- Nb2MoN3 [P4/mmm]: PBEsol unit-cell volume 123.7 Å³, number of formula units Z 2, volume per atom 10.31 Å³
- SnMgSe2 [P4/mmm]: MACE-MPA-0 (machine-learned potential) unit-cell volume 98.78 Å³, number of atoms in the cell 4